Task: estimate the PBEsol result for Ca3MgAg2 (P4/mmm).
Answer: unit cell volume 157.0 Å³, number of formula units Z 1 and volume per atom 26.17 Å³

Task: estimate the r²SCAN result for manganese (Mn) (P63/mmc).
Answer: unit cell volume (6 atoms) 62.57 Å³

Task: estimate the HSE06 result for Ru4NiPd3Si4 (I-42m) (remark: doubtful).
Answer: unit cell volume (Z = 2) 325.8 Å³

Task: estimate the PBE result for PbZn6S7 (R3m).
Answer: unit cell volume (hexagonal axes, Z = 3) 919.4 Å³

Q: What does HSE06 give for Zr2CoNiPb2 (P-4m2)?
A: The unit cell volume is 119.6 Å³ and the number of formula units Z is 1.

Task: estimate the r²SCAN result for HfSi2 (Fddd).
Answer: unit cell volume 383.8 Å³ and number of atoms in the cell 24

Q: What does PET-OMat-S (machine-learned potential) give for SrAg2Zn2 (P4/nmm)?
A: The unit cell volume is 225.3 Å³ and the number of formula units Z is 2.

Q: What does GFN1-xTB (tight binding) give for InGa3As4 (P-43m)?
A: The unit cell volume is 194.7 Å³, the number of formula units Z is 1 and the volume per atom is 24.33 Å³.